Calculated properties

crystal & symmetry & method & remark & result \\
\hline
GaAgFr$_2$F$_6$ & Fm-3m, No. 225 & r²SCAN & - & energy offset between the first and second valence bands 0.00 eV \\
Sn$_4$Co$_8$Y$_3$ & P6$_3$mc, No. 186 & r²SCAN & - & shear modulus G 48.3 GPa; Young modulus 127 GPa; Poisson ratio (ν) 0.31; volumetric mass density 7.86 g cm⁻³; bulk modulus (K) 111 GPa; universal anisotropy index A^U 0.14 \\
In$_{12}$Cu$_7$Ca$_2$ & P-3, No. 147 & r²SCAN & - & atomic volume 21 Å3/atom \\
PdCsI$_2$Br$_6$ & C2, No. 5 & r²SCAN+rVV10 & - & 4p-projected electron count per Br site in the occupied bands 5.3; occupied Br 4p band center relative to the valence band maximum -2.34 eV \\
Sc$_2$PbTe$_4$ & C2/m, No. 12 & Boltzmann equation in r²SCAN+rVV10 & - & ratio of coherence conductivity κ$_c$ to total lattice thermal conductivity κ$_L$ at room temperature (BTE with the r2SCAN functional) 7.42 %; lattice thermal conductivity anisotropy ratio κ$_{max}$/κ$_{min}$ at room temperature (BTE, r2SCAN) 1.67; minimum principal component of κ$_{ph}$(300 K) from the BTE at the r²SCAN level 1.00 W m-1 K-1; mean phonon Γ/ω at room temperature (r2SCAN BTE) 2.88 %; BTE-calculated mean phonon thermal conductivity κ$_{ph}$ at room temperature using the r²SCAN functional 1.29 W m-1 K-1 \\
CaSnF4 & P4/mmm & r²SCAN & - & incompressibility 83 GPa \\
Al$_4$Ca(110) & I4/mmm, No. 139 & r²SCAN & - & electron work function 3.9 eV \\
NiFe2(PO4)2 & P21/c & r²SCAN+U & - & root-mean-square displacement of phosphorus atoms along a at 298 K 0.070 angstrom; RMS atomic displacement (P, b axis, 298 K) 0.064 angstrom; rms thermal displacement of P atoms parallel to c at 298 K 0.069 angstrom; root-mean-square displacement of oxygen atoms along a at 298 K 0.089 angstrom; RMS atomic displacement (O, b axis, 298 K) 0.081 angstrom; rms thermal displacement of O atoms parallel to c at 298 K 0.088 angstrom \\
CrMn$_2$CuO$_6$ & P1, No. 1 & r²SCAN+U & - & net spin moment 0.9 μ_B/atom \\
Ta$_2$AgLaO$_7$(210) & P4$_1$22, No. 91 & r²SCAN & - & E$_{surf}$ 1.3 J/m2 \\
Cr$_4$MnMgSe$_8$ & F-43m, No. 216 & r²SCAN & - & Curie point 186 K; mean-field transition temperature T$_{MF}$ 289 K; Weiss temperature θ$_W$ 251 K; magnon energy bandwidth 76 meV; spin-wave exchange stiffness D 70 meV Å²; micromagnetic exchange constant 1.6 pJ/m \\
La$_2$PbS$_4$ & I-42d, No. 122 & r²SCAN shifted to the HSE06 gap & - & n$_∞$ 2.82; ion-clamped dielectric constant 7.94; index of refraction at 589 nm 3.06; optical anisotropy Δn in the long-wavelength limit 0.041; Δn at 589 nm 0.065; Abbe number V$_d$ 9.5 \\
Ag$_2$SiS$_3$ & Cmc2$_1$, No. 36 & r²SCAN & - & first moment of the normalized silver partial phonon density of states 63 cm^-1; first moment of the normalized silicon partial phonon density of states 369 cm^-1; first moment of the normalized sulfur partial phonon density of states 257 cm^-1 \\
CaSiPAs & I2$_1$2$_1$2$_1$, No. 24 & r²SCAN+D3(BJ) & - & hole effective mass m$_h$* harmonically averaged over directions 0.361 m₀ \\
In$_3$IrSr$_2$ & P6$_3$/mmc, No. 194 & r²SCAN & - & principal component of the electric field gradient at the strontium site 4.49 ×10²¹ V/m²; EFG asymmetry parameter η at the Sr site 0.00; Sr quadrupolar coupling magnitude 33.1 MHz; highest NQR transition frequency for Sr 5.52 MHz; principal component of the electric field gradient at the indium site -13.7 ×10²¹ V/m²; EFG asymmetry parameter η at the In site 0.12 \\
NiMn & R-3m & HSE06 & - & formation enthalpy 0.1 eV atom⁻¹ \\
TiU$_2$Rb$_2$Se$_6$ & C2/m, No. 12 & r²SCAN+rVV10 & - & U atomic magnetic moment μ(U) 2.28 Bohr magnetons; Ti atomic magnetic moment μ(Ti) 1.04 Bohr magnetons \\
ordered Hf$_{0.5}$Zr$_{0.5}$N(210) & P4/mmm, No. 123 & r²SCAN & - & E$_{surf}$ 2.1 J/m2 \\
Mo(110) on Mg-ended KMgF3(001) (cubic perovskite structure) & - & r²SCAN+rVV10 & this method failed a lab check: a work of adhesion's change between two substrates & separation work 0.58 J/m2; work of adhesion (limited to the metal's work of cohesion) 0.58 J/m2; θ$_c$ 146 degrees \\
NaAgInCl6 & P312 & r²SCAN+rVV10 & - & net spin moment 0.1 μ_B/atom \\
CuGaS$_2$ (101) covered by hexagonal MoTe$_2$ (0001) & - & r²SCAN+rVV10 & - & ideal work of separation (W$_{sep}$) 0.296 J/m2; smallest cross-interface atomic separation 2.62 angstrom; dipole potential step across the interface -0.558 eV \\
Co2PdNi6 & C2/m & PBEsol+DMFT & - & largest local d moment surviving at long times in the paramagnet 1.496 Bohr magnetons; largest equal-time local magnetic moment of any d shell 1.831 Bohr magnetons; QP mass enhancement 3.336 \\
junction between Sn$_{0.09375}$Si$_{0.90625}$ and Ge$_{0.40625}$Si$_{0.59375}$ (substrate: Si$_{0.25}$Ge$_{0.75}$(001)) & - & HSE06+SOC & - & calculated band gap E$_g$ of Ge0.40625Si0.59375 0.772 eV \\
PtCoO$_2$ (01-12) covered by LaMg$_2$ (110) & - & r²SCAN+rVV10 & - & ideal work of separation (W$_{sep}$) 3.17 J/m2; smallest cross-interface atomic separation 2.00 angstrom; V$_{CPD}$ -1.88 eV \\